First-principles data

KAg₂ScCl₆ (space group R3) by HSE06 => theoretical band gap 4.10 eV
AgSnGaF6 (space group P312), at 15 GPa by DD-r²SCANH => theoretical band gap 4.37 eV
Ra₂AgCl₆ (space group P2₁/c) by r²SCAN+rVV10 => theoretical band gap 0.61 eV
Ag₂S (space group Ama2) by r2SCAN => theoretical band gap 0.92 eV [measured: Ag2S (P21/c): band gap = 1.14 eV]
Ni₁₅Ti₄O₂₄ (space group P3̄m1) by HSE06 => theoretical band gap 2.79 eV
C₁₀H₈CdN₂O₄S (space group P4̄2₁m) by HSE06 => theoretical band gap 3.40 eV
CdMn₃I₈ (space group R3̄m) by HSE06 => theoretical band gap 2.68 eV
Li₂CaAsP (space group Fmm2), Fmm2 site ordering by HSE06 (remark: doubtful) => theoretical band gap 0.21 eV
Y₈BiSb₃Te₄ (space group R3̄m) by r²SCAN+rVV10 => theoretical band gap 0.00 eV
PSF₃ (space group Pmn2₁) by DD-r²SCANH => theoretical band gap 8.78 eV
Sm₄Pd₄Si₃ (space group C2/c) by HSE06 (remark: 4f levels left out) => theoretical band gap 0.00 eV
BaIn₂Ge₂ (space group I4/mmm) by HSE06 => theoretical band gap 0.00 eV